Simulation summary

Crystal  Symmetry  Case  Theory  EC − ED [eV]  Distance of the deepest charge transition level from the closer band edge [eV]
BeGeSb₂  No. 122  interstitial Br atom (Brᵢ)  r²SCAN+rVV10, against HSE06's band edges  0.03  0.03